First-principles data

PBEsol+D3(BJ) predicts that rhombohedral boron subarsenide [#166] has a volume of the conventional unit cell (hexagonal axes, Z = 6) of 378.1 Å³ and a volume per atom of 9.003 Å³. r2SCAN+rVV10 predicts that rhombohedral BiSb₃Te₆ [#160] has a volume of the conventional unit cell (hexagonal axes) of 1002 Å³, a number of atoms in the cell of 30 and a volume per atom of 33.40 Å³. r2SCAN+rVV10 gives NaBeF3 [P21] a volume of the conventional unit cell of 114.7 Å³ and a number of atoms in the cell of 10. r2SCAN meta-GGA predicts that tetragonal Hf₂NiPdCu₂Ga₂ [#115] has a volume of the conventional unit cell of 117.8 Å³, a number of atoms in the cell of 8 and a volume per atom of 14.72 Å³. MACE-MPA-0 (machine-learned potential) gives ZrFe4Au [F-43m] a volume of the conventional unit cell of 340.9 Å³ and a number of formula units Z of 4. PET-OMat-S (machine-learned potential) gives cubic cesium cadmium trichloride [#221] a volume of the conventional unit cell (Z = 1) of 151.5 Å³ and a volume per atom of 30.30 Å³. r2SCAN meta-GGA gives wurtzite cadmium monoxide [#186] a volume of the conventional unit cell (4 atoms) of 65.88 Å³. r2SCAN meta-GGA predicts that rhombohedral ZrSiC₂ [#160] has a volume of the conventional unit cell (hexagonal axes, Z = 3) of 160.2 Å³. DFT (PBE) predicts that K3AuGe4 [Pmmn] has a volume of the conventional unit cell of 505.1 Å³ and a number of formula units Z of 2. DFT (PBEsol) gives tetragonal rubidium hexabromotellurate(IV) [#87] a volume of the conventional unit cell (Z = 2) of 617.5 Å³. BEEF-vdW predicts that Mo4Ru2NiAl9 [P4mm] has a volume of the conventional unit cell (Z = 1) of 237.0 Å³. OFR2 predicts that tetragonal SrIr₂Si₂ [#139] has a volume of the conventional unit cell of 176.3 Å³, a number of atoms in the cell of 10 and a volume per atom of 17.63 Å³. GFN1-xTB (tight binding) gives hexagonal WMo₂ReSe₈ [#187] (remark: doubtful: it relaxed to a cell whose proportions differ from the given one's by over 8%) a volume of the conventional unit cell of 233.6 Å³, a number of atoms in the cell of 12 and a volume per atom of 19.47 Å³. DFT-LDA predicts that tetragonal CsRbMg₂Sb₂ [#99] has a volume of the conventional unit cell of 198.3 Å³ and a number of formula units Z of 1. DFT (PBEsol) gives tetragonal tungsten(IV) sulfide [#136] a volume of the conventional unit cell of 108.0 Å³ and a number of atoms in the cell of 6. DFT (PBE) gives tetragonal tantalum monoarsenide [#109] a volume of the conventional unit cell (8 atoms) of 141.2 Å³. r2SCAN meta-GGA predicts that RuRh2Pt3 [P21/m] has a volume of the conventional unit cell of 173.6 Å³ and a number of formula units Z of 2. r2SCAN meta-GGA gives LiVCrH6 [F-43m] a volume of the conventional unit cell of 214.9 Å³, a number of formula units Z of 4 and a volume per atom of 5.970 Å³. DFT (PBE) predicts that trigonal LaLu₂AlO₆ [#156] has a volume of the conventional unit cell of 129.1 Å³ and a number of atoms in the cell of 10. HSE06 hybrid DFT predicts that orthorhombic MnFe₂Sn₃ [#65] has a volume of the conventional unit cell of 240.0 Å³ and a number of formula units Z of 2. r2SCAN meta-GGA gives cubic Cu₃GaN [#221] a volume of the conventional unit cell of 61.07 Å³ and a number of formula units Z of 1. MACE-MPA-0 (machine-learned potential) gives cubic FeCu₇ [#225] a volume of the conventional unit cell of 387.9 Å³ and a number of atoms in the cell of 32. r2SCAN+D3(BJ)-ATM predicts that NaAg2AsO4 [I-42m] has a volume of the conventional unit cell (16 atoms) of 237.7 Å³ and a volume per atom of 14.85 Å³. r2SCAN+rVV10 gives monoclinic TiSnPt₂S₈ [#10] a volume of the conventional unit cell of 241.1 Å³ and a number of atoms in the cell of 12.